## CsSbSe2 in P21/c, (100) surface, ending in CsSe over Se, from the bulk band edges
HSE06 results
surface ionization energy: 4.44 eV

## BrI₅NbRb₂ in No. 107
r2SCAN+rVV10 shifted to the HSE06 gap results
theoretical absorption onset relative to the band gap: 0.56 eV
photon energy at which the direct absorption coefficient reaches 10 μm⁻¹: 2.48 eV
direct-transition absorption coefficient α(589 nm): 2.2 per μm
η_max of an ideal 0.5 μm thick solar cell (direct transitions only): 17.2 %

## As₂Mg₂Sr in No. 164, (11-20)-oriented surface, 13.2 Å thin film
r2SCAN results
CBM depth below vacuum: 2.67 eV

## marcasite-type As₂Ru in No. 58
r2SCAN results
specific heat capacity at 300 K: 0.276 J g⁻¹ K⁻¹

## AgCu₃Y₄ in No. 47
r2SCAN results
Vzz(Ag): -1.11 ×10²¹ V/m²
Ag quadrupolar asymmetry parameter ηQ: 0.02

## CaMg₃N₄Si in No. 88, vacancy on the Si sublattice (V_Si)
r2SCAN with HSE06 band edges results
remark: further charges may be stable
zero-phonon line for hole capture in charge state -1: 1.91 eV
relaxation energy E_rel (hole capture, initial charge -1): 0.85 eV
mean phonon energy Eph for capture of a hole by the -1 charge state: 60 meV
S (Huang–Rhys, lower bound) for h⁺ capture at q = -1: 14.3
classical NMP hole-capture barrier (initial charge state -1): 0.33 eV
free-to-bound emission peak (radiative hole capture, initial q = -1): 1.06 eV

## rock-salt SrSe in Fm-3m
r2SCAN+rVV10 results
average electron effective mass: 0.39 m_e

## FeMn₂Rh₃ in No. 123
r2SCAN results
free-carrier plasma energy without interband screening: 4.57 eV
lowest principal unscreened plasma frequency: 4.45 eV
solar absorptance αs (opaque): 41 %
visible light transmittance of a 10 nm film: 17 %
spectral extent of optical hyperbolicity: 0.00 eV
mean ε2 over 800–2500 nm (interband only, no Drude term): 27

## BS₄SrY in No. 11
r2SCAN results
mean Bader charge on strontium atoms: 1.58 e
mean Bader charge on yttrium atoms: 2.04 e
mean Bader charge on boron atoms: 1.62 e
mean Bader charge on sulfur atoms: -1.31 e

## Mg4MnS5 in C2/m
HSE06 results
theoretical minimum direct energy gap: 3.61 eV

## Mg₈RuZn₂ in No. 12
r2SCAN results
bulk modulus B0: 48 GPa

## AsCuSSi in No. 160
r2SCAN + spin-orbit coupling results
remark: The undoped crystal's own electrons and holes change the coefficient by 10 μV/K or more up to 10¹⁹ per cm³ at 600 K and up to 10²⁰ at 900 K, and the second set's often at heavier doping and lower temperature too. Those values, of which some even have their sign reversed, hang on the gap, and on giving electrons and holes the same relaxation time. r2SCAN usually makes a gap too narrow. HSE06 gives these bands a gap of 0.99 eV
electrical conductivity per relaxation time σ/τ of the undoped material at 300 K: 0.0025 ×10¹⁸ per Ω m s
electrical conductivity per relaxation time σ/τ of the undoped material at 600 K: 0.29 ×10¹⁸ per Ω m s
electrical conductivity per relaxation time σ/τ of the undoped material at 900 K: 1.8 ×10¹⁸ per Ω m s

## NbP₂S₈ in No. 118
r2SCAN results
remark: signs depend on the cell's orientation
r51^el: 0.34 pm/V
r13^el: 0.24 pm/V

## beta-CN₂Sr, Sr-site Na (Na_Sr)
r2SCAN with HSE06 band edges results
remark: further charges may be stable
no. of unpaired e⁻ (charge 0): 1
no. of unpaired e⁻ (charge -1): 0.00

## N₄Yb₄Zr in No. 12, (001)-oriented surface
r2SCAN results
work function Φ: 2.69 eV

## Cd₅STe₄ in No. 160
r2SCAN and r2SCAN+rVV10 results
remark: signs depend on the cell's orientation
electro-optic coefficient r33: 6.13 pm/V
electro-optic coefficient r22: -3.60 pm/V
electro-optic coefficient r13: -1.59 pm/V
electro-optic coefficient r51: -1.50 pm/V